At the r2SCAN + SOC level, Ag5BiF8 [I-4m2] shows a valence-band spin-splitting energy of 25 meV, a valence-band spin-splitting coefficient α of 0.09 eV Å and a conduction band spin-splitting energy of 0.00 meV.
According to r2SCAN+rVV10, monoclinic C2H8Li2N8O8 [C2/c] has a max. phonon frequency of 3613 cm^-1, a frequency of the highest longitudinal optical (LO) mode at the Γ point of 3613 cm^-1, a first moment of the normalized phonon density of states of 912 cm^-1, a Θ_D from the first moment of the phonon DOS of 1749 K, a largest phonon DOS gap of 1667 cm^-1 and a zero-point vibrational energy of 169.5 meV/atom.
At the r2SCAN + SOC level, holes in the valence band of scheelite-type silver periodate (remark: The undoped crystal's own electrons and holes change the coefficient by 10 μV/K or more up to 10¹⁸ per cm³ at 300 K, up to 10²⁰ at 600 K and up to 10²¹ at 900 K, and the second set's often at heavier doping and lower temperature too. Those values, of which some even have their sign reversed, hang on the gap, and on giving electrons and holes the same relaxation time. r2SCAN usually makes a gap too narrow. HSE06 gives these bands a gap of 1.62 eV; The holes are so heavy that they may hop rather than move in bands, which the calculation assumes) shows a S (900 K, doping 1e+18 cm⁻³) of -216 μV K⁻¹, a S (900 K, doping 1e+19 cm⁻³) of -219 μV K⁻¹, a S (900 K, doping 1e+20 cm⁻³) of -113 μV K⁻¹ and a S (900 K, doping 1e+21 cm⁻³) of 231 μV K⁻¹.
According to r2SCAN+U, alpha-MnMoO4-type chromium vanadate [C2/m] (evaluated at temperature T = 300 K) has an intragranular κ_lat along the a axis (grain size 100 nm) of 5.7 W/m·K, a grain-interior phonon thermal conductivity parallel to b at 100 nm grain size of 5.0 W/m·K and a phonon thermal conductivity in the c direction inside one 100 nm grain of 6.1 W/m·K.
At the r2SCAN + SOC level, double perovskite Ba2CaIrO6 shows a magneto-crystalline anisotropy energy density K_MCA of 1.96 MJ/m³ and a magnetic anisotropy energy (MAE) of 1.8 meV per magnetic atom.
At the r2SCAN+U level, rhombohedral PbNiF6 [R-3] shows an electron effective mass for density of states calculations of 0.75 m_e, a conduction band effective density of states N_c at room temperature of 1.6e+19 cm^-3, a splitting between the lowest CB and the next like-spin CB of 0.98 eV, a hole effective mass m_h* of 11 m_e, a hole DOS effective mass of 16 m_e and a N_v at room temperature of 1.6e+21 cm^-3.
According to DFT-HSE06, PdCoO2 delafossite (+1.5% [0001] uniaxial strain) has a volume per atom of 10.2 Å^3/atom.
According to DFT-r2SCAN, CaMg4Pd5 [P4/mmm] has a 400–700 nm absorption cross section per volume of a sphere in water in the small-particle limit of 31 μm²/μm³ and a 700–1350 nm absorption cross section per volume of a sphere in water in the small-particle limit of 3.7 μm²/μm³.
At the r2SCAN+U+rVV10 level, Cs2NiAuO4 [Fdd2] shows an E_hull of 109 meV/atom, a crystallographic density D_x of 5.00 g/cc and a ΔE_f with SOC of -0.997 eV/atom.
According to DD-RSH-CAM, the Al_Mg defect in orthorhombic Mg2ZnSe2S [Cmc2_1] (remark: further charges may be stable) has an E(1+/1−) - E_VBM of 4.15 eV and an E_CBM - E(1+/1−) of 0.24 eV.
At the DFT-r2SCAN level, triclinic Be2Nb2O7 [P-1] shows a formation enthalpy of -2.89 eV/atom.
According to rev-vdW-DF2, orthorhombic CsCuS [Cmcm] has a formation enthalpy of -0.79 eV/atom.
At the r2SCAN+D3(BJ) level, rhombohedral ordered In0.75Ga0.25Se [R3m] (biaxially strained by +3% in the (0001) plane, cell otherwise fixed) shows a minimum optical phonon frequency ω_min at the Γ point (imaginary modes negative) of 15.26 cm^-1.
According to r2SCAN+U, Rb2UI4Br2 [C2/m] has a VB1–VB2 splitting in the spin channel of the VBM of 0.04 eV.
At the DFT-r2SCAN level, Pt4Ge2Bi3 [C2/m] shows a calculated VBM–CBM gap of 0.00 eV.
According to DFT-r2SCAN, tetragonal Sr2FeCrAsO3 [P4/nmm] has a formation enthalpy of -2.16 eV/atom.